First-principles data

According to r²SCAN, Ti3Rh2IrGa3 (space group P-62m) has a formation energy per atom of -0.73 eV atom⁻¹.
According to r²SCAN+rVV10 with HSE06 band edges, HfNI on HgI2 (remark: this method failed a lab check: barrier for holes) has a VBO (HgI2 − HfNI) of -1.246 eV.
According to r²SCAN+U+rVV10, trigonal Ag1 Cl6 Cr1 Cs2 (space group P-3m1, trigonal) has a me* of 4.50 m_0.
At the r²SCAN level, ScNiIn2 (space group Cmcm) shows a shear modulus of 44.5 GPa, a Young modulus of 116 GPa, a Poisson coefficient of 0.30, a density of 7.29 g/cc, an inverse volume compressibility of 97.5 GPa and an AU of 1.5.
At the r²SCAN level, hexagonal Al1 Fe3 Hf2 (space group P6_3/mmc, hexagonal) shows a logarithmic volume derivative of the magnetic moment of 1.50 and an inverse volume compressibility of 143 GPa.
According to r²SCAN, orthorhombic Ca2 La1 Pt3 (space group Cmmm, orthorhombic) has a mean Bader effective charge QB of Ca of 1.38 e, a mean Bader effective charge QB of La of 1.53 e and a mean Bader effective charge QB of Pt of -1.43 e.
According to a dielectric-dependent hybrid + SOC, the LaYO3/Pb0.5Ba0.5HfO3 heterojunction on a (001) LaYO3 substrate has a VBO (LaYO3 − Pb0.5Ba0.5HfO3) of -0.153 eV, a calculated band gap of LaYO3 of 6.857 eV and a calculated band gap of Pb0.5Ba0.5HfO3 of 4.576 eV.
According to r²SCAN, tetragonal Co1 Os1 P2 Rb1 (space group I-4m2, tetragonal) has a total DOS at the Fermi energy calculated with SOC of 0.32 per eV per atom and an atomization energy per atom with SOC of 4.55 eV atom⁻¹.
According to HSE06, LaIr2B2N (space group I4/mmm) (+0.8% uniaxial strain along [001]) has a softest optical mode frequency at q = 0 (negative if unstable) of 103.0 cm-1.
According to WC, hexagonal In1 Ni2 Sb1 (space group P-6m2, hexagonal) has an electronic density of states near the Fermi level (within about 0.2 eV) of 0.554 states/eV per atom and a Fermi velocity averaged over the Fermi surface of 6.199 10⁵ m/s.
At the r²SCAN+rVV10 level, monoclinic O2 Sb2 Sr2 Te3 (space group C2/m, monoclinic) shows a C11 of 49.1 GPa, a C12 of 27.4 GPa, a C13 of 24.8 GPa, a C22 of 86.2 GPa, a C23 of 17.9 GPa and a C33 of 78.4 GPa.
At the r²SCAN level, amorphous Si56H44 at 1.948 g/cm³ (remark: a learned potential made the glass) shows an ε(0) of 10.491.
According to G₀W₀@r²SCAN, before the exciton, La2MoO6 (space group I-42m) has a calculated Eg (G0W0, no excitonic correction) of 5.82 eV.
At the r²SCAN+rVV10 level, the monoclinic TiO(20-1)/rhombohedral NaRhO2(10-14) interface (remark: this method failed a lab check: work of separation) shows an interfacial work of separation of 2.64 J/m^2.
At the r²SCAN level, tetragonal Cl2 Cs2 F4 Rh1 (space group I4/mmm, tetragonal) shows a Nv at 300 K of 2.5e+20 per cm³, a separation of the two highest valence bands in the VBM spin channel of 0.00 eV and an E_VBM − E_VBM(opposite spin) of 0.21 eV.
According to r²SCAN+rVV10, triclinic C16H14N2O10 (space group P-1, triclinic) has a me* of 3.70 m_0.